## PdC10N2H10I2 (space group C2/m)
r2SCAN+rVV10 results
electron effective mass along [101]: 0.32 m_0
electron effective mass along [010]: 37 m_0
electron effective mass m_e* at 18° to [10−1]: 43 m_0